At the DFT (r2SCAN) level, chalcopyrite BeSiAs2 (I-42d) shows a Debye average elastic wave velocity (v_m) of 4.34 km s⁻¹, a maximum sound velocity over all directions of 6.76 km s⁻¹, a minimum acoustic velocity v_min over all propagation directions of 3.41 km s⁻¹, an acoustic impedance Z (polycrystal) of 26.3 MRayl and an amorphous limit of the lattice thermal conductivity at room temperature from the Cahill model of 0.97 W/(m·K).